First-principles data

ScTi4N5 (scandium titanium nitride) [R-3m] | r2SCAN | conventional cell volume (hexagonal axes, 30 atoms) 294.0 Å³
Ba2Pd2Ge [Fdd2] | r2SCAN | conventional cell volume 1051 Å³ | number of formula units Z 8
MoNbS3Se [P1] | GFN1-xTB (tight binding) | unit cell volume 101.6 Å³ | number of formula units Z 1 | volume per atom 16.93 Å³
GaInAl2Se2S2 [Cm] | r2SCAN+D3(BJ) | unit cell volume (16 atoms) 390.1 Å³ | volume per atom 24.38 Å³
AlGaN2 [R-3m] | LDA | unit-cell volume (hexagonal axes, 12 atoms) 103.8 Å³
Ba3GaPO7 [P63mc] | PBE | unit cell volume 443.7 Å³ | number of atoms in the cell 24
Sc-Fe-Rh compound Sc4FeRh3 [I4/mmm] | PBEsol | conventional cell volume 251.4 Å³ | number of formula units Z 2 | volume per atom 15.71 Å³
GaTe (gallium telluride) [R-3m] | r2SCAN+D4 | unit-cell volume (hexagonal axes, Z = 6) 367.6 Å³
ScIn2GaN4 (scandium indium gallium nitride) [Pmm2] | PBEsol | conventional cell volume 91.84 Å³ | number of formula units Z 1
Cu-Ni-Sn compound Cu2NiSn [P4/nmm] | PET-OMat-S (machine-learned potential) | conventional cell volume 111.1 Å³ | number of formula units Z 2 | volume per atom 13.88 Å³
chalcopyrite MgSiAs2 [I-42d] | r2SCAN+rVV10 | conventional cell volume (16 atoms) 370.2 Å³
Tb2CBr2 [R-3m] | r2SCAN+D4 | cell volume V (hexagonal axes) 362.4 Å³ | number of atoms in the cell 15